At the PBEsol level, In3AlP4 (space group Amm2, #38) shows a lowest optical phonon at the zone centre (negative if imaginary) of 52.60 cm⁻¹, a mean lattice thermal conductivity at 300 K of 28.97 W/(m K) and a mean lattice thermal conductivity at 300 K with a single isotope of each element of 29.09 W/(m K). At the SevenNet-0 (machine-learned potential) level, HfPtAl (space group P6_3/mmc, #194) shows a lowest optical phonon at the zone centre (negative if imaginary) of -68.53 cm⁻¹.